First-principles data

## MgCdS2 (P3m1)
HSE06 hybrid DFT results
density: 3.461 g/cm³
mean distance to the nearest neighbour: 2.479 Å
lattice constant a: 4.098 Å
lattice constant c: 6.626 Å
mean distance from the Cd site to its 4 nearest neighbours: 2.534 Å

## MgPtSc2O6 (R-3, #148), at 600 K
r2SCAN meta-GGA results
cubic forces at classical thermal displacements percent of harmonic: 20
four phonon percent of heat carrying phonons scattering: 6
tunnelling percent of conductivity: 10

## (0 1 1) Mn2Co2Ni2SnGe surface (Amm2, #38)
r2SCAN meta-GGA results
surface energy: 1.41 J/m²

## Sc6Ir7Ga16 (Fm-3m, #225)
r2SCAN meta-GGA results
calculated band gap: 0.00 eV

## LaAgAuAl2 (I-4m2)
r2SCAN meta-GGA results
field gradient Vzz (La): 1.80 ×10²¹ V/m²
field gradient's asymmetry (La): 0.00
quadrupole coupling size (La): 8.94 MHz
highest NQR line (La): 1.92 MHz
field gradient Vzz (Ag): -1.97 ×10²¹ V/m²
field gradient's asymmetry (Ag): 0.00

## ZnInGa2 (P4/mmm, #123)
r2SCAN meta-GGA results
field gradient Vzz (Zn): -0.34 ×10²¹ V/m²
field gradient's asymmetry (Zn): 0.00
quadrupole coupling size (Zn): 0.996 MHz
highest NQR line (Zn): 0.299 MHz
field gradient Vzz (In): 5.52 ×10²¹ V/m²
field gradient's asymmetry (In): 0.00

## Hg3Mg3Se5Te (P3m1, #156)
r2SCAN meta-GGA results
density: 5.703 g/cm³
mean distance to the nearest neighbour: 2.628 Å
lattice constant a: 4.356 Å
lattice constant c: 21.21 Å
mean distance from the Hg site to its 4 nearest neighbours: 2.691 Å

## K2AlRhSeS3 (Cm, #8), 1 + 1 superlattice
HSEsol results
calculated band gap: 2.30 eV

## Sr2Pt7ZnP3 (I-4m2, #119)
r2SCAN meta-GGA results
elastic constant (C11): 212 GPa
elastic constant (C12): 104 GPa
elastic constant (C13): 132 GPa
elastic constant (C33): 229 GPa
elastic constant (C44): 68.4 GPa
elastic constant (C66): 40.0 GPa

## LiNbRhTl (F-43m, #216)
DFT (PBEsol) results
volume: 15.8 Å³ per atom

## C15H11NO4 (P-1, #2)
r2SCAN+rVV10 results
electrons per atom (filled shells, C 2p): 2.7
band centre from the valence band top (filled shells, C 2p): -5.12 eV
electrons per atom (filled shells, H 1s): 0.7
band centre from the valence band top (filled shells, H 1s): -6.23 eV
electrons per atom (filled shells, O 2p): 4.7
band centre from the valence band top (filled shells, O 2p): -3.43 eV

## C12H12GdNaO12 (C222_1, #20)
r2SCAN+rVV10 results
mean electron mass: 3.50 electron masses